DFT-PBEsol run on NbCuO3 in C2/m, monoclinic, -1.5% (100) biaxial strain finished: lowest optical phonon at the zone centre (negative if imaginary) = 35.84 cm⁻¹
rVV10 run on GaYI4 in C2/m, monoclinic, 2D sheet, layer count 2 finished: hole mass (harmonic mean over directions) = 0.563 m_e
r²SCAN+rVV10 run on Y5TeSe4 in C2/m finished: field gradient Vzz (Te) = 3.22 ×10²¹ V/m², field gradient's asymmetry (Te) = 0.43
MACE-MPA-0 (machine-learned potential) run on Ga3PtSr in I4mm, tetragonal, under 5 GPa pressure (remark: without LO-TO splitting) finished: highest zone-center phonon frequency = 197 cm-1
PBEsol+DMFT run on RuS4 in C2/c, monoclinic finished: largest lasting moment of a d shell in the paramagnet = 0.106 μB, largest instantaneous moment of a d shell = 1.529 μB, mass enhancement of the quasiparticles = 1.063
AMSET without the carriers' screening of phonons (r²SCAN's bands fitted to HSE06's, with spin-orbit coupling) run on Sb2Se3 in Pnma, orthorhombic finished: mobility of holes at 900 K by AMSET = 3 cm²/(V s), peak power factor with holes at 900 K by AMSET = 7.5 μW/(cm K²), Seebeck coefficient with 10¹⁹ holes per cm³ at 900 K by AMSET = 491 μV/K, peak figure of merit with holes at 900 K for an assumed lattice = 0.46, mobility of holes at 900 K by AMSET along the second-best axis = 5 cm²/(V s), rate at which polar phonons scatter holes in the pure crystal at 900 K = 405.3 per ps
DFT-r2SCAN run on Sn3O4 in P4_2/mbc, tetragonal finished: volume = 17 Å³/atom
r²SCAN+rVV10 and r²SCAN run on MgCdTe2 in Cm finished: elastic constant (C46) = 4.2 GPa